Calculated properties

film of TiC(100) on MgSiAs2(101) by r²SCAN+rVV10 with HSE06 band edges (remark: this method failed a lab check: a barrier's change between two metals on one substrate) => φBn 0.59 eV, φBp 1.17 eV
film of TiSi2(001) (Cmcm) on Na2Se(111) by r²SCAN+rVV10 with HSE06 band edges (remark: this method failed a lab check: a barrier's change between two metals on one substrate) => φBn 1.47 eV, φBp 1.48 eV
V2H/3C-SiC(001) Schottky contact by r²SCAN with HSE06 band edges (remark: this method failed its lab check) => φBn 0.60 eV, φBp 1.62 eV
Sn(100)/SrHfO3(001) interface by r²SCAN+rVV10 with HSE06 band edges => φBn 1.86 eV
film of YSi(010) on hexagonal BN(0001) by r²SCAN+rVV10 with HSE06 band edges (remark: this method failed a lab check: a barrier's change between two metals on one substrate) => φBn 0.673 eV, φBp 4.84 eV
film of ThGe(100) on LaAsTe(101) by r²SCAN+rVV10 with HSE06 band edges (remark: this method failed a lab check: a barrier's change between two metals on one substrate) => φBn 0.12 eV
amorphous Ba0.7Al0.3O1.15 on 4H-SiC by r²SCAN with hybrid band edges (remark: a learned potential made the glass; this method failed a lab check: barrier for electrons) => CBO (Ba0.7Al0.3O1.15 − 4H-SiC) 0.167 eV
Pd2Ga/SiGe(110) Schottky contact by r²SCAN with HSE06 band edges (remark: this method failed its lab check) => φBn 0.78 eV, φBp 0.26 eV
a-Al0.9Si0.1O1.55 gate dielectric on GaN by r²SCAN with hybrid band edges (remark: a learned potential made the glass; this method failed a lab check: barrier for electrons) => CBO (Al0.9Si0.1O1.55 − GaN) 2.674 eV
NiSi2/Cd2SeTe(001) Schottky contact by r²SCAN with HSE06 band edges (remark: this method failed a lab check: a barrier's change between two contacts on one III–V crystal; this method failed a lab check: a barrier's change between two nitrides or other such compounds on Si or Ge) => φBn 0.31 eV, φBp 0.79 eV
film of YB12(111) on La2SiO5(010) by r²SCAN+rVV10 with HSE06 band edges (remark: this method failed a lab check: a barrier's change between two metals on one substrate) => φBn 3.88 eV, φBp 2.36 eV
film of Pd(100) on NaCl(100) by r²SCAN+rVV10 with HSE06 band edges (remark: this method failed a lab check: a barrier's change between two metals on one substrate) => φBn 2.47 eV, φBp 4.21 eV